Computed values

- Na2FeF6 in I4/mmm: r2SCAN+U shifted to the HSE06 gap calculated energy difference ΔE (absorption onset minus band gap) 0.18 eV, photon energy at which the direct absorption coefficient reaches 10 μm⁻¹ 2.60 eV, α_dir(589 nm) 1.5 per μm, η_max of an ideal 0.5 μm thick solar cell (direct transitions only) 17.7 %
- ScSeS in C2/m, at T = 600 K: DFT-r2SCAN κL along a in a single 100 nm grain 0.82 W/m-K, phonon thermal conductivity in the b direction inside one 100 nm grain 3.2 W/m-K, grain-interior phonon thermal conductivity parallel to c at 100 nm grain size 3.8 W/m-K
- cubic GaAs, N–vacancy complex (N(As)–V(As)): DFT-HSE06 (remark: N_As–v_As can rearrange into a lower defect; v_As can rearrange into a lower defect) binding energy of the complex for p-type limit, EF = Ev (positive = bound) 0.20 eV, binding energy of the complex for EF = Ev + Eg/2 (positive = bound) 0.17 eV, binding energy of the complex for n-type limit, EF = Ec (positive = bound) 0.21 eV, binding energy of the complex for neutral defects (positive = bound) 0.29 eV
- CsLiAmO₃ in Cmcm: DFT-r2SCAN average Cs Bader charge 0.83 e, average Li Bader charge 0.87 e, average Am Bader charge 2.20 e, average O Bader charge -1.30 e